Calculated properties

| Compound | Space group | Case | Method | Result | experiment |
|---|---|---|---|---|---|
| rhombohedral Bi1 Cd2 O6 Zr1 | R3 | - | HSE06 hybrid DFT | calculated direct band gap 1.89 eV | - |
| In2Ge2O7 | Fd-3m | - | HSE06 hybrid DFT | calculated direct band gap 3.12 eV | In2Ge2O7 (C2/m): band gap = 4.43 eV |
| tetragonal Al1 Cr1 O6 Sb1 | P4₂nm | - | HSE06 hybrid DFT | calculated direct band gap 2.24 eV; bandgap calculated with spin–orbit coupling (SOC) 2.07 eV | - |
| monoclinic Ca2 Cs3 Pa1 S6 | C2/m | - | r2SCAN+rVV10 | calculated direct band gap 2.42 eV; bandgap calculated with spin–orbit coupling (SOC) 2.29 eV | - |
| cubic Ca1 F6 Ti1 | Fm3̄m | - | HSE06 hybrid DFT | calculated direct band gap 7.07 eV; bandgap calculated with spin–orbit coupling (SOC) 7.05 eV | - |
| tetragonal Ni1 O4 Rh2 | I4₁md | - | GW (G0W0 from r2SCAN) | calculated direct band gap 1.37 eV; bandgap calculated with spin–orbit coupling (SOC) 1.32 eV; QP renormalization factor Z_VBM 0.69; Z(CBM) 0.58 | - |
| Eu2Be2GeO7 | P-421m | - | HSE06 hybrid DFT | calculated direct band gap 3.35 eV | - |
| 1T-ZrS2 | P-3m1 | on the r2SCAN+rVV10 structure | G0W0 from PBE | calculated direct band gap 2.54 eV | - |
| monoclinic Ca5 Cl5 Ga1 | C2/m | - | HSE06 hybrid DFT | calculated direct band gap 1.08 eV; bandgap calculated with spin–orbit coupling (SOC) 1.02 eV | - |
| monoclinic Na6 O1 S8 Si3 | P2₁/c | - | PBE0 | calculated direct band gap 5.35 eV | - |
| trechmannite AgAsS₂ | - | - | HSE06 hybrid DFT | calculated direct band gap 2.49 eV; bandgap calculated with spin–orbit coupling (SOC) 2.33 eV | AgAsS2 (phase not stated): smallest direct gap = 2.14 eV (293 K, photoconductivity spectral maximum), band gap = 2.11 eV (295 K, indirect, polarization parallel to crystal axis, indirect absorption edge) |
| Cs3U2SCl10 | I4/mmm | - | r2SCAN+U | calculated direct band gap 0.81 eV; bandgap calculated with spin–orbit coupling (SOC) 0.75 eV | - |
| trigonal ordered Mg₀.₅Cd₀.₅S | P3m1 | - | HSE06 hybrid DFT | calculated direct band gap 2.70 eV; bandgap calculated with spin–orbit coupling (SOC) 2.68 eV | - |
| NaCu4(AsO4)3 | C2/c | - | HSE06 hybrid DFT | calculated direct band gap 3.85 eV | - |
| orthorhombic Ag1 Au1 F3 | Pmmn | - | HSE06 hybrid DFT | calculated direct band gap 2.08 eV | - |
| monoclinic Br4 S2 Tl2 U1 | C2/m | - | HSE06 hybrid DFT | calculated direct band gap 2.57 eV; bandgap calculated with spin–orbit coupling (SOC) 2.14 eV; calculated minimum direct band gap with spin-orbit coupling 2.27 eV | - |